{"formula": "orthorhombic silicon(IV) sulfide", "case": "under uniaxial strain of +3.6% in the [100] direction", "xc": "MACE-MPA-0+D3(BJ) (machine-learned potential)", "strain-induced change in total energy [meV/atom]": 0.673, "uniaxial stress (+ tensile, − compressive) [GPa]": 0.226}
{"formula": "titanium orthosilicate", "sg": "I4̄m2, tetragonal", "case": "under uniaxial strain of -1.2% in the [110] direction", "xc": "rigid-ion Morse (force field)", "strain-induced change in total energy [meV/atom]": 1.294, "uniaxial stress (+ tensile, − compressive) [GPa]": -3.395}